First-principles data

- KZnGaCl₄ (Pnma, orthorhombic): r²SCAN theoretical band gap 4.6 eV